According to HSE06 hybrid DFT, the (010) surface of MgTa2S4 (Imm2) (ending in 2 S over 2 Ta, from the bulk band edges) has a surface ionization energy of 5.75 eV.

At the r²SCAN+rVV10 level, orthorhombic TaNaCs2Se4 (#70) shows an E_hull of 27 meV/atom, an energy of cohesion of 4.03 eV per atom, a theoretical density of 4.36 g/cc and a formation enthalpy with spin-orbit coupling of -1.298 eV per atom.

At the AM05 level, tetragonal ordered Mo0.5W0.5V4 (#83) (1 + 1 superlattice) (remark: doubtful: it includes the strain energy of another functional's geometry) shows a formation energy per atom of -0.04 eV per atom.

According to r2SCAN meta-GGA, tetragonal Pd2SrAsP (#139) has a colour parameter L* of 73, a redness (a*) of -1, a b* value of 11 and a chroma (C*ab) of 11.

According to r²SCAN+SOC, electron transport in rhombohedral InYS2 (#160) (remark: The undoped crystal's own electrons and holes change the coefficient by 10 μV/K or more up to 10¹⁸ per cm³ at 900 K, and the second set's often at heavier doping and lower temperature too. Those values hang on the gap, and on giving electrons and holes the same relaxation time. r2SCAN usually makes a gap too narrow. HSE06 gives these bands a gap of 1.46 eV) has a S at carrier concentration 1e+18 cm⁻³ and T = 600 K of -687 μV K⁻¹, a S at carrier concentration 1e+19 cm⁻³ and T = 600 K of -490 μV K⁻¹, a S at carrier concentration 1e+20 cm⁻³ and T = 600 K of -299 μV K⁻¹ and a S at carrier concentration 1e+21 cm⁻³ and T = 600 K of -143 μV K⁻¹.

At the r2SCAN meta-GGA level, tetragonal PdMgBaGe2 (#119) shows an electronic DOS at the Fermi energy of 0.38 per eV per atom.

At the r²SCAN+U shifted to the HSE06 gap level, orthorhombic Fe4OF7 (#36) shows a calculated excess of the optical onset over the energy gap of 0.38 eV, a photon energy hν at the 10 per micron onset of direct absorption of 3.34 eV, a direct absorption coefficient at 589 nm of 0.00 per μm and a photovoltaic efficiency limit of a 0.5 μm film from direct optical transitions of 5.6 %.

At the r2SCAN meta-GGA level, tetragonal BeRh5Sc2B2 (#127) shows a (ρλ)_max (worst transport axis) of 21.1 ×10⁻¹⁶ Ω m².

At the HSE06 hybrid DFT level, In5AlN4Sb2 (P3m1) shows a volume of 19.0 A^3/atom.

According to MACE-MPA-0 (machine-learned potential), tetragonal GaCa2AgTe4 (#121) has a volume of 38.6 A^3/atom.

At the HSE06+SOC level, the InxGa1−xSb (x = 0.1875)/AlSb interface on In0.25Al0.75Sb(001) shows a conduction band offset (AlSb relative to In0.1875Ga0.8125Sb) of 0.674 eV, a valence band offset (In0.1875Ga0.8125Sb relative to AlSb) of 0.465 eV, a calculated energy gap of In0.1875Ga0.8125Sb of 0.232 eV and a calculated energy gap of AlSb of 1.37 eV.

According to r²SCAN+rVV10, monoclinic Pb2O3(10-1) with a tetragonal YSi2(001) overlayer has a minimum distance across the interface d_min of 1.58 Å and an interface dipole barrier of -0.993 eV.

According to r²SCAN+rVV10, hexagonal WSeS (#187) (at 600 K) has a median speed of the phonons responsible for heat conduction along the easiest heat-flow direction of 2.3 km/s and a median τ of heat-carrying phonons along the κ_max direction of 31 ps.

At the DD-r²SCANH level, NaMgCuSe2 (P2/c) shows a calculated lowest direct bandgap of 4.022 eV.

At the the study of a defect (r²SCAN, against HSE06's band edges) level, B substituting for Ge in monoclinic BeGeAsP (#9) shows an energy of formation of the defect with the Fermi energy at the gap centre, in the growth limit that favours it of 0.89 eV.

According to r²SCAN+rVV10, rhombohedral Ce3KRb4Se8 (#166) has a volume of 32.6 A^3/atom.